Simulation summary

formula & symmetry & functional & magnetic moment per atom [μB/atom] \\
\hline
U2N2S & P-3m1, no. 164 & DFT (r2SCAN) & 0.00 \\
TlZnVF6 & Imma & r2SCAN+U & 0.00 \\